compound, space group, functional, result
AuCl6Cs2Cu, I4/mmm, HSEsol, cell volume (Z = 2) 558.8 Å³
Au2CaMg2, I4/mmm, vdW-DF-C09, cell volume 220.0 Å³; number of atoms in the cell 10; volume per atom 22.00 Å³